Computed values

| Formula | Space group | Case | Theory | Remark | Result |
|---|---|---|---|---|---|
| InAlSe2 | C2/c | holes | r2SCAN + spin-orbit coupling | The undoped crystal's own electrons and holes change the coefficient by 10 μV/K or more up to 10¹⁸ per cm³ at 600 K and up to 10¹⁹ at 900 K, and the second set's often at heavier doping and lower temperature too. Those values, of which some even have their sign reversed, hang on the gap, and on giving electrons and holes the same relaxation time. r2SCAN usually makes a gap too narrow. HSE06 gives these bands a gap of 0.56 eV | Seebeck coefficient at 300 K and a carrier concentration of 1e+18 cm⁻³ 452 uV/K; Seebeck coefficient at 300 K and a carrier concentration of 1e+19 cm⁻³ 259 uV/K; Seebeck coefficient at 300 K and a carrier concentration of 1e+20 cm⁻³ 98 uV/K; Seebeck coefficient at 300 K and a carrier concentration of 1e+21 cm⁻³ 31 uV/K |
| rhombohedral Cu3NbTe3S | R3m, no. 160 | p-type conduction | r2SCAN + spin-orbit coupling | The undoped crystal's own electrons and holes change the coefficient by 10 μV/K or more up to 10¹⁸ per cm³ at 900 K, and the second set's often at heavier doping and lower temperature too. Those values hang on the gap, and on giving electrons and holes the same relaxation time. r2SCAN usually makes a gap too narrow. HSE06 gives these bands a gap of 1.39 eV | Seebeck coefficient at 300 K and a carrier concentration of 1e+18 cm⁻³ 385 uV/K; Seebeck coefficient at 300 K and a carrier concentration of 1e+19 cm⁻³ 196 uV/K; Seebeck coefficient at 300 K and a carrier concentration of 1e+20 cm⁻³ 63 uV/K; Seebeck coefficient at 300 K and a carrier concentration of 1e+21 cm⁻³ 48 uV/K |
| tetragonal Ba2HfSe4 | I4/mmm, no. 139 | p-type conduction | HSE06 + spin-orbit coupling | - | Seebeck coefficient at 300 K and a carrier concentration of 1e+18 cm⁻³ 582 uV/K; Seebeck coefficient at 300 K and a carrier concentration of 1e+19 cm⁻³ 386 uV/K; Seebeck coefficient at 300 K and a carrier concentration of 1e+20 cm⁻³ 207 uV/K; Seebeck coefficient at 300 K and a carrier concentration of 1e+21 cm⁻³ 83 uV/K |
| monoclinic Ba2CaGa2As4 | C2/m, no. 12 | p-type conduction | r2SCAN + spin-orbit coupling | The undoped crystal's own electrons and holes change the coefficient by 10 μV/K or more up to 10¹⁸ per cm³ at 300 K, up to 10²⁰ at 600 K and up to 10²⁰ at 900 K, and the second set's often at heavier doping and lower temperature too. Those values, of which some even have their sign reversed, hang on the gap, and on giving electrons and holes the same relaxation time. r2SCAN usually makes a gap too narrow. HSE06 gives these bands a gap of 0.52 eV | Seebeck coefficient at 300 K and a carrier concentration of 1e+18 cm⁻³ 290 uV/K; Seebeck coefficient at 300 K and a carrier concentration of 1e+19 cm⁻³ 375 uV/K; Seebeck coefficient at 300 K and a carrier concentration of 1e+20 cm⁻³ 195 uV/K; Seebeck coefficient at 300 K and a carrier concentration of 1e+21 cm⁻³ 53 uV/K |
| Ba3ZnO4 | R-3c | electrons | HSE06 + spin-orbit coupling | - | Seebeck coefficient at 300 K and a carrier concentration of 1e+18 cm⁻³ -556 uV/K; Seebeck coefficient at 300 K and a carrier concentration of 1e+19 cm⁻³ -358 uV/K; Seebeck coefficient at 300 K and a carrier concentration of 1e+20 cm⁻³ -168 uV/K; Seebeck coefficient at 300 K and a carrier concentration of 1e+21 cm⁻³ -39 uV/K |
| cubic Rb2PbCl6 (rubidium hexachloroplumbate) | Fm-3m, no. 225 | electron transport | r2SCAN + spin-orbit coupling | - | Seebeck coefficient at 300 K and a carrier concentration of 1e+18 cm⁻³ -379 uV/K; Seebeck coefficient at 300 K and a carrier concentration of 1e+19 cm⁻³ -191 uV/K; Seebeck coefficient at 300 K and a carrier concentration of 1e+20 cm⁻³ -59 uV/K |
| monoclinic Ba2Si3O8 (dibarium trisilicate) | P21/c, no. 14 | electron transport | r2SCAN + spin-orbit coupling | - | Seebeck coefficient at 300 K and a carrier concentration of 1e+18 cm⁻³ -398 uV/K; Seebeck coefficient at 300 K and a carrier concentration of 1e+19 cm⁻³ -208 uV/K; Seebeck coefficient at 300 K and a carrier concentration of 1e+20 cm⁻³ -70 uV/K |
| tetragonal MgBeSe2 | I-42d, no. 122 | electron transport | HSE06 + spin-orbit coupling | - | Seebeck coefficient at 300 K and a carrier concentration of 1e+18 cm⁻³ -369 uV/K; Seebeck coefficient at 300 K and a carrier concentration of 1e+19 cm⁻³ -182 uV/K; Seebeck coefficient at 300 K and a carrier concentration of 1e+20 cm⁻³ -53 uV/K |